Computed values

With r2SCAN meta-GGA, we obtain for In on the Si site (InSi) in Co2ZrSi2 (I4/mmm) (1 in every 10 substituted) a density of states within about 0.4 eV of the Fermi level of 0.526 states/eV per atom.